r2SCAN+U predicts that U3Ba4LiO12 [#229] has a mean electron effective mass of 6.10 electron masses.
r2SCAN gives Ga2CaSrN2 [#99] (T = 600 K) a frequency below which heat is carried (50%) of 81 cm-1 and a frequency below which heat is carried (90%) of 345 cm-1.
r2SCAN predicts that Ir2Nb2La [#139] has a formation energy of -0.63 eV per atom.
r2SCAN+rVV10 gives the K3P (10-10) (P63/mmc)/Bi2O2Se (112) (I4/mmm) interface a work of separation of 0.88 J/m² and a shortest distance across of 2.56 Å.
r2SCAN+rVV10 predicts that C6H14ClNO5 [#4] has a field gradient Vzz (N) of 2.56 ×10²¹ V/m², a field gradient's asymmetry (N) of 0.42, a quadrupole coupling size (N) of 1.26 MHz, a highest NQR line (N) of 1.08 MHz, a field gradient Vzz (Cl) of -1.76 ×10²¹ V/m² and a field gradient's asymmetry (Cl) of 0.96.
r2SCAN predicts that Al3TiO6 [R32] has a volume of 9.0 Å³ per atom.
PET-OMat-S (machine-learned potential) gives Zr3TiNb2Sb2 [I4mm] a formation energy of -0.35 eV per atom.
r2SCAN+D3(BJ) predicts that C8H18N2O4 [#12] (external pressure of 1.5 GPa) has a calculated band gap of 5.30 eV.